Simulation summary

Ir2Ru4MoW (space group Amm2) by PET-OMAD-S (machine-learned potential) (remark: without LO-TO splitting) → highest zone-center phonon frequency 245 cm⁻¹
Li3Sc3Ag3Al2Ga (space group Imm2), +1% biaxial strain in the (001) plane, other dimensions held by DFT (PBEsol) (remark: without LO-TO splitting) → highest zone-center phonon frequency 391 cm⁻¹
InNi3Al2 (space group R-3m) by PET-OMat-S (machine-learned potential) (remark: without LO-TO splitting) → highest zone-center phonon frequency 376 cm⁻¹
BiNiIrSrSb (space group P4/nmm) by PET-OMat-S (machine-learned potential) (remark: without LO-TO splitting) → highest zone-center phonon frequency 217 cm⁻¹
Ca3Al2S6 (space group R3) by PET-OMAD-S (machine-learned potential) (remark: without LO-TO splitting) → highest zone-center phonon frequency 486 cm⁻¹
GaIn4P2As3 (space group R3m) by DFT (PBEsol) (remark: without LO-TO splitting) → highest zone-center phonon frequency 323 cm⁻¹
Ga3InP3Sb (space group R3m), +1% biaxial strain in the (0001) plane by GFN1-xTB (tight binding) (remark: without LO-TO splitting) → highest zone-center phonon frequency 351 cm⁻¹
RhCrGeO6 (space group P4_2nm) by r2SCAN+U (remark: without LO-TO splitting) → highest zone-center phonon frequency 777 cm⁻¹
MnSn2F6 (space group C2/c) by r2SCAN+U+rVV10 (remark: has imaginary modes; without LO-TO splitting) → highest zone-center phonon frequency 470 cm⁻¹
D022 TaNi3 (space group I4/mmm), +2.4% biaxial strain in the (100) plane by r2SCAN meta-GGA (remark: without LO-TO splitting) → highest zone-center phonon frequency 252 cm⁻¹
Y2Te5O13 (space group P-1) by r2SCAN+rVV10 (remark: without LO-TO splitting) → highest zone-center phonon frequency 821 cm⁻¹
NaScBa2O4 (space group P4/mmm) by MACE-MPA-0 (machine-learned potential) (remark: without LO-TO splitting) → highest zone-center phonon frequency 499 cm⁻¹
Sn3PtS7Te (space group R3m) by MACE-MPA-0 (machine-learned potential) (remark: without LO-TO splitting) → highest zone-center phonon frequency 328 cm⁻¹
BaAu2SnSe4 (space group I222) by r2SCAN meta-GGA (remark: without LO-TO splitting) → highest zone-center phonon frequency 231 cm⁻¹
pyrite-type MgTe2 by HSEsol (remark: without LO-TO splitting) → highest zone-center phonon frequency 228 cm⁻¹
CaO3 (space group Aea2) by DFT (PBEsol) (remark: without LO-TO splitting) → highest zone-center phonon frequency 923 cm⁻¹